With MVS, we obtain for rhombohedral zinc selenide (R3̄m) a harmonic mean of the directional hole effective masses of 0.718 m₀. In experiments on ZnSe (F-43m), the hole mass is 0.6 m_e (density-of-states).

Calculations on monoclinic ordered Ca₂PCl₀.₅Br₀.₅ (P2/m) with DFT (r2SCAN) yield a harmonic mean of the directional hole effective masses of 0.788 m₀.